Crystal & Space group & Method & Remark & Result \\
\hline
WC-type ZrTe & - & optB88-vdW & - & cell volume (Z = 1) 48.81 Å³ \\
tetragonal Pt$_5$Si & I4/mcm & r2SCAN & - & cell volume V (Z = 8) 713.8 Å³ \\
C20H14N2 & P-1 & HSE06+D3 & - & volume of the conventional unit cell (Z = 2) 655.1 Å³; volume per atom 9.099 Å³ \\
orthorhombic SnGeO$_4$ & Cmmm & rigid-ion Morse (force field) & - & unit cell volume 127.6 Å³; number of formula units Z 2 \\
monoclinic Li$_2$TeO$_3$ & Cc & SevenNet-0 (machine-learned potential) & - & volume of the conventional unit cell (Z = 4) 316.5 Å³ \\
tetragonal CoIr$_2$MgC & P4/mmm & r2SCAN & - & cell volume V 63.54 Å³; number of atoms in the cell 5; volume per atom 12.71 Å³ \\
orthorhombic Ga$_2$ZnSr & Pnma & r2SCAN & - & volume of the conventional unit cell 714.2 Å³; number of formula units Z 8; volume per atom 22.32 Å³ \\
cubic Co$_3$Cr & Pm$\bar{3}$m & PBEsol & - & cell volume (Z = 1) 40.83 Å³ \\
trigonal Ru$_3$Nb$_2$HfN$_6$ & P312 & LDA & - & cell volume V (Z = 1) 121.2 Å³ \\
monoclinic Nb$_8$Ca$_3$CsO$_{16}$ & P2/c & r2SCAN & - & unit cell volume (Z = 2) 754.3 Å³ \\
monoclinic FeSrO$_2$Cl & C2/m & HSE06 & not the ground state & conventional cell volume (20 atoms) 363.1 Å³; volume per atom 18.15 Å³ \\
SrAg2GeS2Se2 & C2 & PET-OMat-S (machine-learned potential) & - & cell volume V 398.7 Å³; number of atoms in the cell 16 \\
orthorhombic MoWLa$_2$N$_6$ & Pmm2 & SevenNet-0 (machine-learned potential) & - & unit cell volume 145.1 Å³; number of formula units Z 1 \\
cubic PuEuF$_6$ & Fm$\bar{3}$m & r2SCAN & - & cell volume V (Z = 4) 750.1 Å³ \\
orthorhombic AlGaSc$_4$O & Cmcm & r2SCAN & - & unit cell volume (Z = 4) 530.0 Å³; volume per atom 18.93 Å³ \\
orthorhombic InAgAu$_4$ & Cmmm & SG4 & - & unit-cell volume 210.9 Å³; number of formula units Z 2 \\
rocksalt PbTe & - & PBE & - & conventional cell volume 285.4 Å³; number of formula units Z 4 \\
La2SiBr2 & P-3m1 & r2SCAN+rVV10 & - & unit-cell volume (Z = 1) 165.9 Å³; volume per atom 33.19 Å³ \\
monoclinic MoSn$_3$O$_6$ & P2$_1$/c & r2SCAN+rVV10 & - & volume of the conventional unit cell (Z = 8) 1169 Å³ \\
MgTaNi4 & F-43m & r2SCAN & - & conventional cell volume 299.5 Å³; number of formula units Z 4 \\
tetragonal NiFe & P4/nmm & r2SCAN & - & cell volume V (4 atoms) 45.16 Å³ \\
tetragonal Cu$_2$Hf$_2$GeSiSb$_2$ & P$\bar{4}$m2 & PET-OMat-S (machine-learned potential) & - & unit cell volume 147.4 Å³; number of formula units Z 1 \\
triclinic GaInZnTe$_2$S$_2$ & P1 & r2SCAN & - & unit cell volume (7 atoms) 191.2 Å³ \\
cubic Zn$_3$PtLi & P2$_1$3 & r2SCAN & - & unit-cell volume 279.0 Å³; number of formula units Z 4; volume per atom 13.95 Å³ \\